DFT results

crystal	space group	system	theory	remark	result
Er6 I10 Ir1	No. 2	(010) slab	DFT (r2SCAN)	-	r2SCAN-calculated energy of nondissociative adsorption of H$_{2}$ -0.14 eV
Sr$_{6}$S$_{5}$	C2/m, #12	-	r²SCAN+rVV10	-	closest Sr–S contact distance 3.00 angstrom
Ga$_{5}$N$_{2}$PAs$_{2}$	R3m, #160	-	DFT (r2SCAN)	-	ρ 5.297 g/cm³; average nearest-neighbor distance ⟨d$_{NN}$⟩ 2.161 angstrom; unit cell dimension a 3.663 angstrom; lattice parameter c 45.12 angstrom; average distance from the Ga site to the atoms in its nearest-neighbour shell 2.262 angstrom
ordered Hg$_{0.5}$Cd$_{0.5}$Te	R3m, #160	-	r²SCAN+rVV10	-	DOS effective mass m$_{d}$* of the conduction band 0.023 m_0; conduction band effective density of states N$_{c}$ at 300 K 8.8e+16 cm⁻³; energy separation to the next conduction band 1.42 eV; effective hole mass 0.53 m_0; effective hole mass for density of states calculations 1.3 m_0; effective density of states in the valence band at 300 K 3.5e+19 cm⁻³
beta-Si3N4	P63/m	Al on Si's site next to interstitial O	hybrid DFT (HSE06)	the host may rearrange around Al_Si–O_i(-3); shallow levels aren't counted	lowest stable q -3 e
Nb3B2S	P63/mmc	-	DFT (r2SCAN)	-	V$_{zz}$(B) 0.35 ×10²¹ V/m²; η$_{Q}$(B) 0.00; magnitude of C$_{Q}$(B) 0.347 MHz; highest zero-field quadrupole resonance frequency of the B nuclei 0.174 MHz; V$_{zz}$(S) 1.99 ×10²¹ V/m²; η$_{Q}$(S) 0.00
AlAm$_{2}$TaO$_{6}$	I4/m, #87	-	DFT (r2SCAN)	-	E$_{hull}$ 0.0 meV per atom; atomization energy per atom 6.50 eV per atom; ρ 11.09 g/cm³; formation energy with SOC -3.147 eV per atom
NiAgCu$_{3}$	Imm2, #44	(001) biaxial strain, ε = -1.5%	DFT (r2SCAN)	-	longest Ag bond length in the first coordination shell 2.947 angstrom
NiCoMnS$_{3}$	P2$_{1}$/m, #11	-	r²SCAN+rVV10	-	average Bader volume per Ni atom 11.0 Å³; average Bader volume per Co atom 11.0 Å³; average Bader volume per Mn atom 10.1 Å³; average Bader volume per S atom 22.9 Å³
Ti$_{4}$SiB	P4/mcc, #124	-	DFT (r2SCAN)	-	Im ε$_{inter}$ at ħω = 3 eV 15; Im ε$_{inter}$ at ħω = 5 eV 9.5
GaSb	-	interstitial hydrogen (H$_{\mathrm{i}}$) diffusion, zinc-blende, singly negative	RPA+ on r²SCAN's orbitals	-	barrier to long-range migration in 3D 0.95 eV
LiAlSi(100)/SrO(100) heterostructure	-	-	r²SCAN+rVV10 with HSE06 band edges	-	ΔE$_{v}$ (film relative to the substrate) 3.76 eV; ΔE$_{c}$ (film relative to the substrate) -0.55 eV
ScNi$_{4}$As$_{2}$	P4$_{2}$/mnm, #136	yttrium atom occupying a scandium lattice site (Y$_{\mathrm{Sc}}$), sublattice concentration 1/4	hybrid DFT (HSE06)	-	density of states within about 0.4 eV of the Fermi energy 0.490 states/eV per atom
CaS(100)/ZnGeAs$_{2}$(100) stack	-	-	r²SCAN+rVV10	-	ideal work of separation (W$_{sep}$) 0.654 J m⁻²; minimum atom–atom distance between film and substrate 2.47 angstrom; interface dipole potential step ΔV -1.06 eV
Sb(01$\bar{1}$5)/CaAl$_{4}$O$_{7}$(11$\bar{1}$) stack	-	-	r²SCAN+rVV10	-	minimum atom–atom distance between film and substrate 2.57 angstrom; interface dipole potential step ΔV -1.67 eV
Fe2TiO5	C2/c	-	r²SCAN+U	-	shear modulus G 89 GPa; modulus of elasticity 233 GPa